Q: What does rev-vdW-DF2 give for W3MnSe8 (R-3m)?
A: The conventional cell volume (hexagonal axes, Z = 3) is 737.7 Å³.

Task: estimate the EAM (force field) result for alpha-Co (P63/mmc).
Answer: cell volume V 22.28 Å³ and number of atoms in the cell 2

Q: What does DFT-r2SCAN give for SrRh2Ir (R-3m)?
A: The unit cell volume (hexagonal axes) is 666.7 Å³ and the number of formula units Z is 9.

Task: estimate the rSCAN result for ordered Sc0.5Al0.5N (P3m1).
Answer: unit-cell volume (4 atoms) 49.16 Å³

Q: What does DFT-PBEsol give for Hf5W (Cmmm)?
A: The volume of the unit cell (12 atoms) is 245.7 Å³.

Q: What does PET-OMat-S (machine-learned potential) give for Ta2Mo2C3 (Cm)?
A: The unit cell volume (14 atoms) is 166.6 Å³.

Task: estimate the SevenNet-l3i5 (machine-learned potential) result for CoNi2Cu (P2/m).
Answer: cell volume V (4 atoms) 44.52 Å³

Q: What does DFT-r2SCAN give for Y3Os8B6 (Fmmm)?
A: The volume of the conventional unit cell is 922.1 Å³ and the number of formula units Z is 4.

Q: What does r2SCAN+U give for LiNi3O4 (Immm)?
A: The volume of the conventional unit cell is 282.2 Å³ and the number of formula units Z is 4.

Task: estimate the DFT-PBEsol result for Ca2PdAu3Al2 (P3m1).
Answer: conventional cell volume (Z = 1) 158.3 Å³

Q: What does DFT-PBEsol give for VZnGa2 (I-4m2)?
A: The unit cell volume (Z = 2) is 112.6 Å³.

Task: estimate the DFT-r2SCAN result for Ta2NbAu2 (I4/mmm).
Answer: unit cell volume (10 atoms) 175.6 Å³